Calculated properties

formula & space group & method & result \\
\hline
MnNi$_{2}$O$_{9}$Sr$_{3}$ & P$\bar{3}$m1 & r2SCAN & cell volume (15 atoms) 165.4 Å³; volume per atom 11.03 Å³ \\
Zr2TiSnS8 & P2/m & PBE+D3(BJ) & cell volume (12 atoms) 253.1 Å³ \\